Computed values

compound	symmetry	functional	result
TiGeSi2N4O2	P1	MACE-MPA-0 (machine-learned potential)	unit cell volume 134.9 Å³; number of atoms in the cell 10
Ag7Ni2Sn3	#156	PET-OMat-S (machine-learned potential)	unit cell volume (12 atoms) 225.2 Å³